Ce4MnBr5 in C2/m was studied in r2SCAN+rVV10, where its energy above hull equals 66 meV/atom, its cohesive energy equals 4.24 eV/atom and its density equals 5.17 g/cm³.
Tl4MnSnF12 in R-3m (at 8 GPa) was studied in SevenNet-0 (machine-learned potential), where its volume equals 14.5 Å³/atom.
Within DFT (r2SCAN), V6IrSi in Pm-3 is found to have a bulk modulus of 230 GPa.
Within r2SCAN+rVV10, a-(Ga2O3)0.385(In2O3)0.254(ZnO)0.361 (remark: a learned potential made the glass) is found to have a density of 5.814 g/cm³, a Young's modulus of 100.091 GPa, a mean coordination of the cations of 4.785, a mean bond length of 2.003 Å and a formation energy of -1.844 eV/atom.
TiIrP in P21/m was studied in DFT (r2SCAN), where its absorption of a small sphere in water (400 to 700 nm) equals 11 μm²/μm³ and its absorption of a small sphere in water (700 to 1350 nm) equals 3.2 μm²/μm³.
Within DFT (r2SCAN), YScS2 in R3m (remark: metallic, and in good metals electrons carry most of the heat) is found to have a bulk over shear modulus of 1.58, a longitudinal sound speed of 6.62 km/s, a transverse sound speed of 3.88 km/s, a mean sound speed of 4.30 km/s, a Debye temperature of 474 K and a minimum lattice thermal conductivity of 1.1 W/(m K).
Within TASK, LiIrS2 in P-3m1 is found to have a hole mass (harmonic mean over directions) of 0.733 m_e.
CdGa2HfO6 in P-6m2 was studied in DFT (r2SCAN), where its density of states within about 0.2 eV of the Fermi level equals 0.098 states/eV per atom.